Simulation summary

SrMgHg2Al2 (C2/m) by PET-MAD-S 1.6 (machine-learned potential) => unit cell volume (Z = 2) 277.6 Å³, volume per atom 23.13 Å³
PtAs₂ (platinum diarsenide) (C2/c) by LAK => unit cell volume (12 atoms) 255.5 Å³
FeSbO₄ (iron(III) antimonate) (Cmmm) by r2SCAN+U => unit cell volume (12 atoms) 133.4 Å³
Ga₂O₃ (gallium(III) oxide) (C2/c) by DFT (PBE) => unit cell volume 270.2 Å³, number of formula units Z 4
Al₆NbTa₂ (C222) by DFT (PBEsol) => unit cell volume (18 atoms) 297.3 Å³
PdTaTe₄ (Cm) by rev-vdW-DF2 => unit cell volume (12 atoms) 312.9 Å³
Co₄GeMn₃ (I4/mmm) by DFT (PBEsol) => unit cell volume 179.4 Å³, number of atoms in the cell 16
AuPd₂V (R3m) by DFT (r2SCAN) => unit cell volume (hexagonal axes, 12 atoms) 182.0 Å³
Hg4Cu3 (I4/mmm) by PET-MAD-S 1.6 (machine-learned potential) => unit cell volume (14 atoms) 247.1 Å³
LaNiBi2 (P4/nmm) by DFT (r2SCAN) => unit cell volume (8 atoms) 210.7 Å³
BrGaLa (P-3m1) by r2SCAN+rVV10 => unit cell volume (Z = 2) 175.1 Å³
B₂PSb (R3m) by DFT (PBEsol) => unit cell volume (hexagonal axes) 176.0 Å³, number of atoms in the cell 12
Al3GaN4 (P-43m) by PBEsol+D3(BJ)-ATM => unit cell volume 84.37 Å³, number of formula units Z 1
CaIr2Ge2 (I4/mmm) by DFT (r2SCAN) => unit cell volume 179.2 Å³, number of formula units Z 2
AuPd₂Sn₂ (P-3m1) by DFT (r2SCAN) => unit cell volume 98.80 Å³, number of formula units Z 1
CO₂Zr₂ (P-3m1) by r2SCAN+rVV10 => unit cell volume 59.65 Å³, number of atoms in the cell 5, volume per atom 11.93 Å³
InNa₄ScSe₈Y₂ (C2/m) by MACE-MPA-0 (machine-learned potential) => unit cell volume (32 atoms) 807.2 Å³, volume per atom 25.23 Å³
AuAg5Sn6 (P-3m1) by DFT (PBEsol) => unit cell volume (12 atoms) 268.8 Å³
As₂BK₃ (C2/c) by r2SCAN+rVV10 => unit cell volume 757.9 Å³, number of formula units Z 4, volume per atom 31.58 Å³
BaY₂O₄ (barium yttrium oxide) (Pnma) by DFT (r2SCAN) => unit cell volume (28 atoms) 436.5 Å³
cubic perovskite BZO by B3LYP => unit cell volume (5 atoms) 75.80 Å³
CaPtSi₃ (Cmmm) by DFT (r2SCAN) => unit cell volume 369.2 Å³, number of formula units Z 4
Hf3Sn (Pm-3n) by hybrid DFT (HSE06) => unit cell volume (Z = 2) 172.0 Å³
CdHg₂ (P6/mmm) by WC => unit cell volume (Z = 1) 69.08 Å³, volume per atom 23.03 Å³